| crystal | symmetry | functional | cell volume (8 atoms) [Å³] |
|---|---|---|---|
| SnC | P63mc | r2SCAN | 128.7 |